Computed values

Task: estimate the r2SCAN meta-GGA result for dilute B on the Ge site (BGe) in MnFeGe (P-3m1, trigonal) (remark: with a chemical potential of -0.2 eV for the replaced atom).
Answer: solution energy relative to the elemental solute 0.44 eV

Task: estimate the r2SCAN meta-GGA result for an isolated Ti solute atom in α-molybdenum disilicide (I4/mmm, tetragonal) (remark: it replaces Mo; with a chemical potential of -1.41 eV for the replaced atom).
Answer: solution energy relative to the elemental solute -0.86 eV